formula & symmetry & theory & result \\
\hline
InAl₄NPAs₃ & Cm, #8 & PET-MAD-S 1.6 (machine-learned potential) & unit cell volume (Z = 2) 409.5 Å³; volume per atom 20.48 Å³ \\
RbNa2TaSe4 & I-42m & DFT (PBEsol) & unit cell volume 496.2 Å³; number of atoms in the cell 16 \\
Nb2Mo3O14 & C2 & hybrid DFT (HSE06) & unit cell volume 825.4 Å³; number of formula units Z 2; volume per atom 21.72 Å³ \\
ordered PbS₀.₂₅Se₀.₂₅Te₀.₅ & P2/m, #10 & DFT (PBE) & unit cell volume (8 atoms) 254.7 Å³ \\
Zn₂STe & R3m, #160 & PET-OMat-S (machine-learned potential) & unit cell volume (hexagonal axes) 593.8 Å³; number of formula units Z 6 \\
TaYAs & I4/mmm, #139 & hybrid DFT (HSE06) & unit cell volume (Z = 4) 243.3 Å³; volume per atom 20.28 Å³ \\
TiHfPb₂O₆ & Pmm2, #25 & DFT (PBEsol) & unit cell volume 134.1 Å³; number of formula units Z 1 \\
Ca₂SbNbO₆ & P4/mmm, #123 & DFT (PBE) & unit cell volume (Z = 1) 141.2 Å³; volume per atom 14.12 Å³ \\